When a Zn substitutional on Sb (Zn_Sb) (5-fold site) in stibnite antimony(III) sulfide in Pnma (1/16 substitution) is calculated with vdW-DF-cx (remark: doubtful: it includes the strain energy of another functional's geometry), the substitution energy is 0.52 eV.

When a Sc substitutional on vanadium (Sc_V) in 1T-vanadium diselenide (1/9 substitution) is calculated with SevenNet-0 (machine-learned potential) (remark: doubtful: it includes the strain energy of another functional's geometry), the substitution energy is -1.65 eV.

When a W substitutional on Mo (W_Mo) (14-fold site) in Mo4Cr3 in Cmmm (1/16 substitution) is calculated with DFT (r2SCAN), the substitution energy is 0.02 eV.

We ran PET-OMat-S (machine-learned potential) on a Ti substitutional on Ta (Ti_Ta) (site 1 of 4) in Ta5Nb2MoC8 in C2/m (1/10 substitution) and found that its substitution energy is -0.80 eV.

We ran PET-OMat-S (machine-learned potential) on a Zn substitutional on Ga (Zn_Ga) (site 2 of 5) in InGa5N5As in Cm (1/15 substitution) and found that its substitution energy is 0.41 eV.

When As substituting for C in RbC2O2 in P-1 (1 in 12) is calculated with SCAN (remark: doubtful: it includes the strain energy of another functional's geometry), the substitution energy is 1.94 eV.

We ran LAK on an Ir substitutional on Ga (Ir_Ga) in SC16 gallium(III) arsenide (1/16 substitution) (remark: doubtful: it includes the strain energy of another functional's geometry) and found that its substitution energy is 1.74 eV.

We ran DFT (r2SCAN) on a Cl substitutional on O (Cl_O) (site 3 of 3) in Sc3NO3 in P2_1/m (1/12 substitution) and found that its substitution energy is 4.74 eV.

When a Pb substitutional on Ag (Pb_Ag) (site 1 of 5) in Au3Ag12Cu in P4/mmm (1/24 substitution) is calculated with DFT (r2SCAN), the substitution energy is 0.46 eV.

We ran DFT-PBEsol on a Sb substitutional on Pb (Sb_Pb) (site 2 of 7) in Pb7SnSe3Te5 in P1 (1/14 substitution) and found that its substitution energy is 1.16 eV.

When a Li substitutional on Ga (Li_Ga) in chromium gallium carbide MAX phase (1/8 substitution) is calculated with hybrid DFT (HSE06) (remark: doubtful: it includes the strain energy of another functional's geometry), the substitution energy is 0.40 eV.

When a Sb substitutional on Mg (Sb_Mg) in β-NaFeO2-type magnesium silicon nitride (1/8 substitution) is calculated with DFT-PBEsol, the substitution energy is 6.11 eV.

When a Be substitutional on Si (Be_Si) in beta-molybdenum disilicide in P6_222 (1/18 substitution) is calculated with PET-OMat-S (machine-learned potential), the substitution energy is -0.16 eV.

When a Ge substitutional on C (Ge_C) (site 1 of 6) in Nb2WSi3C6 in P3m1 (1/24 substitution) is calculated with hybrid DFT (HSE06), the substitution energy is 3.46 eV.

When a Si substitutional on O (Si_O) in barium tungstate (BaWO4) in C2/c (1/16 substitution) is calculated with r²SCAN+rVV10, the substitution energy is 7.64 eV.

When Ag substituting for Pd (7-fold site) in Sr3PtPd8 in C2/m (1 in 24) is calculated with hybrid DFT (HSE06), the substitution energy is 0.23 eV.

When an Ag substitutional on Mg (Ag_Mg) in BaMgCu2 in R-3m (1/8 substitution) is calculated with r²SCAN+rVV10, the substitution energy is -0.09 eV.

When a Sb substitutional on Te (Sb_Te) (site 1 of 3) in In4SSe2Te3 in Cm (1/9 substitution) is calculated with r²SCAN+D3(BJ), the substitution energy is 1.18 eV.

We ran DFT (r2SCAN) on a Hf substitutional on Nb (Hf_Nb) (14-fold site) in Nb3GaC in Cmcm (1/18 substitution) and found that its substitution energy is -0.27 eV.

We ran DFT (LDA) on a Pb substitutional on Al (Pb_Al) (site 1 of 2) in Ga3Al2BAs6 in P1 (1/4 substitution) (remark: doubtful: it includes the strain energy of another functional's geometry) and found that its substitution energy is 2.02 eV.

When a Cl substitutional on S (Cl_S) (site 2 of 6) in Cd2HgS3 in Cm (1/18 substitution) is calculated with r²SCAN+SOC (remark: doubtful: it includes the strain energy of another functional's geometry), the substitution energy is 0.27 eV.

We ran DFT (r2SCAN) on Sb substituting for Ru in B2 RuAl in Pm-3m (1 in 16) and found that its substitution energy is 1.54 eV.

We ran PET-OMat-S (machine-learned potential) on a Ge substitutional on Si (Ge_Si) in β-silylpotassium (1/8 substitution) and found that its substitution energy is 0.03 eV.

When Ca substituting for Ga in rock-salt GaN in Fm-3m (1 in 16) is calculated with PET-OMat-S (machine-learned potential), the substitution energy is -0.97 eV.